Calculated properties

Calculations on C<sub>7</sub>H<sub>7</sub>N<sub>3</sub>O (P2<sub>1</sub>/c) with r2SCAN+rVV10 yield an average Bader volume of C of 9.6 Å³, an average Bader volume of H of 5.5 Å³, an average Bader volume of O of 16.8 Å³ and an average Bader volume of N of 12.3 Å³.
Calculations on scandium ruthenium rhodium germanide (ScRuRhGe) (F-43m) with r2SCAN yield an average Bader volume of Sc of 9.1 Å³, an average Bader volume of Ru of 17.6 Å³, an average Bader volume of Rh of 17.5 Å³ and an average Bader volume of Ge of 14.2 Å³.